Computed values

Pd₃InSb₂ [No. 63] / DFT-r2SCAN / magnetic moment: 0.00 μB per formula unit
Y₂MgO₄ [No. 36] / DFT-r2SCAN / total spin moment per formula unit: 0.00 μB
K₂LiLaP₂ [No. 115] / DFT-r2SCAN / total magnetic moment: 0.00 μB per formula unit
Rh₇B₃ [No. 186] / DFT-r2SCAN / magnetic moment: 0.00 μB per formula unit
KFeSi₂O₆ [No. 43] / r2SCAN+U / total spin moment per formula unit: 0.00 μB
bismuth monobromide [No. 12] / rev-vdW-DF2 / magnetic moment: 0.00 μB per formula unit
Rb₄AgAu₃ [No. 229] / DFT-r2SCAN / total magnetic moment: 0.00 μB per formula unit
BiAsO4 [I41/a] / r2SCAN+rVV10 / net moment per formula unit: 0.00 μB
Mn23C6 [Fm-3m] / DFT-r2SCAN (remark: doubtful) / total magnetic moment: 30.99 μB per formula unit
Ni₆InPo₂ [No. 107] / DFT-r2SCAN / magnetic moment per formula unit: 0.04 μB
Ba₂MnNbS₆ [No. 166] / DFT-r2SCAN / total spin moment per formula unit: 0.00 μB
LiTlHPO₃ [No. 5] / r2SCAN+rVV10 / total magnetic moment: 0.00 μB per formula unit
ZnIn₄ON₄ [No. 160] / r2SCAN+rVV10 / magnetic moment per formula unit: 0.00 μB
FeCo₂GaC [No. 123] / mBEEF (remark: another spin order may be lower) / total magnetic moment: 3.93 μB per formula unit
MnFe₂ [No. 12] / DFT-PBEsol / magnetic moment: 0.00 μB/formula unit
GaSnO(BO₃) [No. 62] / r2SCAN+rVV10 / total spin moment: 0.00 μB per formula unit
Mo₃IrO₈ [No. 10] / MS2 (remark: another spin order may be lower) / magnetic moment per formula unit: 5.00 μB
VMnRu [No. 156] / DFT-r2SCAN / total magnetization per formula unit: 1.6 Bohr magnetons
TlSnF3 [R3c] / rev-vdW-DF2 / total magnetic moment: 0.00 μB/formula unit
Ti₆Co₅ [No. 65] / DFT-r2SCAN / magnetic moment: 2.43 μB per formula unit
BaPt₄ [No. 166] / revTPSS / magnetic moment per formula unit: 0.00 μB
CsAgCd₂Te₃ [No. 40] / r2SCAN+rVV10 / magnetic moment: 0.00 μB/formula unit
RbI₇ [No. 14] / r2SCAN+rVV10 / total magnetic moment: 0.00 μB per formula unit
silver indium sulfide [No. 166] / DFT-HSE06 / net moment: 0.00 μB/formula unit